{"formula": "CdZn3Pd20", "sg": "I4/mmm", "xc": "r²SCAN", "cell volume V [Å³]": 716.3, "number of formula units Z": 2}
{"formula": "Cu5Ni", "sg": "P-3m1", "xc": "r²SCAN", "conventional cell volume (6 atoms) [Å³]": 67.38}
{"formula": "AlTaCo2", "sg": "P4/mmm", "xc": "PET-OMat-S (machine-learned potential)", "cell volume (Z = 1) [Å³]": 51.59, "volume per atom [Å³]": 12.90}
{"formula": "L12 LaPb3", "sg": "Pm-3m", "xc": "GGA-PBEsol", "cell volume V [Å³]": 116.2, "number of atoms in the cell": 4}
{"formula": "ordered Sn0.5Ge0.5Se2", "sg": "P2/m", "xc": "PBE+D3(BJ)", "volume of the conventional unit cell (6 atoms) [Å³]": 142.6}
{"formula": "1T-VI2", "xc": "r²SCAN", "unit-cell volume [Å³]": 102.2, "number of atoms in the cell": 3, "volume per atom [Å³]": 34.06}
{"formula": "Au3BaSi", "sg": "R3m", "xc": "GGA-PBEsol", "unit-cell volume (hexagonal axes) [Å³]": 338.7, "number of formula units Z": 3}
{"formula": "Ti3Zr3VBi2", "sg": "P-62m", "xc": "SOGGA", "cell volume [Å³]": 180.2, "number of formula units Z": 1}
{"formula": "Ag6IrF12", "sg": "R-3", "xc": "r²SCAN", "unit-cell volume (hexagonal axes, 57 atoms) [Å³]": 849.9}
{"formula": "SnZrPb2O6", "sg": "P4/mmm", "xc": "GGA-PBE", "conventional cell volume (Z = 1) [Å³]": 145.9}
{"formula": "MoW3GeSi7", "sg": "P4mm", "xc": "GGA-PBEsol", "unit-cell volume [Å³]": 162.3, "number of formula units Z": 1}
{"formula": "rocksalt GaAs", "sg": "Fm-3m", "xc": "GGA-PBEsol", "volume of the conventional unit cell [Å³]": 149.6, "number of formula units Z": 4}
{"formula": "Hg6SSe2Te3", "sg": "P3m1", "xc": "PET-OMAD-S (machine-learned potential)", "volume of the unit cell (12 atoms) [Å³]": 373.1}
{"formula": "YF3", "sg": "Pm-3m", "xc": "r²SCAN", "unit cell volume [Å³]": 82.44, "number of atoms in the cell": 4}
{"formula": "TiAsH", "sg": "P-6m2", "xc": "r²SCAN", "unit cell volume (Z = 1) [Å³]": 34.98}
{"formula": "Rh3P2", "sg": "P-4m2", "xc": "r2SCAN+rVV10", "unit cell volume [Å³]": 68.85, "number of formula units Z": 1}